Simulation summary

intermetallic CaRh3Sn2 (P6/mmm, no. 191) by DFT-r2SCAN → states at Fermi level with spin-orbit coupling 0.41 per eV per atom